Calculated properties

compound, space group, system, theory, remark, result
Pb4Ga4GeS12, P-421c, -, r2SCAN meta-GGA, -, electron density of states mass 2.2 m_e; effective density of conduction states at 300 K 8.2e+19 per cm³; distance to the next conduction band 0.00 eV; hole mass 7.8 m_e; hole density of states mass 7.3 m_e; effective density of valence states at 300 K 5e+20 per cm³
orthorhombic Ca₂PdIrIn, Pmmn, 2/2 superlattice, vdW-DF-C09, doubtful: it includes the strain energy of another functional's geometry, formation energy -0.59 eV/atom
Cs2TlMgCl5, Immm, -, r2SCAN+rVV10, -, formation energy -2.03 eV/atom
rhombohedral ordered GeTe₀.₈₇₅Se₀.₁₂₅, R3m, CB electrons, r2SCAN with spin–orbit coupling, "The undoped crystal's own electrons and holes change the coefficient by 10 μV/K or more up to 10¹⁹ per cm³ at 600 K and up to 10¹⁹ at 900 K, and the second set's often at heavier doping and lower temperature too. Those values, of which some even have their sign reversed, hang on the gap, and on giving electrons and holes the same relaxation time. r2SCAN usually makes a gap too narrow. HSE06 gives these bands a gap of 0.52 eV", "highest power factor over relaxation time (with a coefficient of at least 100 microvolt per K, 300 K) 2.7 ×10¹⁰ W/(m K² s)"
monoclinic Na₂BeB₂O₅, C2/c, "lithium at the beryllium position, at the chemical potential limit most favorable to the defect", r2SCAN with HSE06 band edges, further charges may be stable, formation energy with Fermi level at valence band top (charge +1) 1.32 eV; formation energy with Fermi level at valence band top (charge 0) 1.11 eV; formation energy with Fermi level at valence band top (charge -1) 3.75 eV
triclinic C₁₅H₁₈N₂O₂, P1, -, r2SCAN+rVV10, -, volume 8.7 Å³/atom
orthorhombic Ta₂Pd₃Se₈, Pbam, titanium at the tantalum position, r2SCAN with HSE06 band edges, -, transition level above valence band (0/-1) 0.11 eV; transition level below conduction band (0/-1) 1.12 eV
Ta2NbSe2S4, Cm, -, HSE06 hybrid DFT, -, sizes of the largest moments within atomic spheres (Nb) 0.61 μB; sizes of the largest moments within atomic spheres (Ta) 0.14 μB
tetragonal PdIn₃Zn₄, P4/mmm, -, DFT-LDA, -, volume 17.6 Å³/atom
monoclinic C₁₄H₈Cl₂CuO₄, P2₁/c, -, r2SCAN+rVV10 shifted to the HSE06 gap, -, onset of direct absorption at 1 per μm 2.88 eV; calculated onset above band gap 0.13 eV; onset of direct absorption at 10 per μm 3.51 eV; direct absorption at 589 nm 0.00 per μm; efficiency of an ideal solar cell 0.5 μm thick by direct absorption 5.2 %
tetragonal Rb₂VF₄, I4/mmm, "barium at the rubidium position, 1 of 8 replaced", r2SCAN meta-GGA, -, substitution energy 0.95 eV
hexagonal tantalum diboride, -, -, r2SCAN meta-GGA, -, surface energy of the lowest termination of the easiest face at the B-rich limit 1.52 J/m²; work function of the lowest termination of the easiest face at the B-rich limit 4.42 eV
Fe3O2(O2)3, R-3m, -, HSE06 hybrid DFT, -, volume 10.8 Å³/atom
tetragonal BaCaMn₂O₅, P4/mmm, -, HSE06 hybrid DFT, -, calculated least direct gap 3.09 eV
tetragonal FeOF (iron oxyfluoride), P4₂/m, temp. 600 K, r2SCAN+U, -, lattice thermal conductivity (a) 3.2 W/(m K); lattice thermal conductivity (b) 3.2 W/(m K); lattice thermal conductivity (c) 5.6 W/(m K)
BaAu3Al2, Cmcm, -, r2SCAN meta-GGA, -, states at the Fermi level 0.46 per eV per atom
CTe2, Pa-3, at 6 GPa, rVV10, without LO-TO splitting, highest zone-center phonon frequency 1035 cm-1
normal spinel cobalt gallate, -, -, r2SCAN+U, -, volume 10.4 Å³/atom
monoclinic TiGeSi, C2/c, "neutral titanium vacancy, Ti-rich limit", r2SCAN meta-GGA, -, unrelaxed formation energy 3.92 eV; change of net moment 0.0 μB
monoclinic La₅Tl₃, C2/c, "neutral native thallium interstitial, supercell size: 32 atoms, chemical potential limit: Tl-rich", HSE06 hybrid DFT, doubtful: it includes the strain energy of another functional's geometry, formation energy 1.40 eV
monoclinic ZnCm₂TiO₆, P2₁/c, -, r2SCAN meta-GGA, -, "electrons per atom (filled shells, Zn 3d) 9.9; band centre from the valence band top (filled shells, Zn 3d) -4.64 eV; electrons per atom (filled shells, Cm 6d) 1.2; band centre from the valence band top (filled shells, Cm 6d) -3.23 eV; electrons per atom (filled shells, Cm 5f) 7.1; band centre from the valence band top (filled shells, Cm 5f) -0.76 eV"
monoclinic Zr₄Rh₅Ir, C2/m, -, r2SCAN meta-GGA, -, plasma frequency 3.18 eV; rms Fermi velocity 4.10 ×10⁵ m/s; resistivity times mean free path 21.3 ×10⁻¹⁶ Ω m²; lowest plasma frequency 2.69 eV; highest plasma frequency 3.69 eV; resistivity times mean free path along best axis 16.6 ×10⁻¹⁶ Ω m²
Sr3CaAs2N, Immm, -, r2SCAN+rVV10, -, volume 26.4 Å³/atom
tetragonal MgPt₅Ag₂, I4/mmm, -, r2SCAN meta-GGA, -, interband ε2 (0.5 eV) 84; interband ε2 (0.75 eV) 71; interband ε2 (1 eV) 55; interband ε2 (1.25 eV) 47; interband ε2 (1.5 eV) 35; interband ε2 (2 eV) 25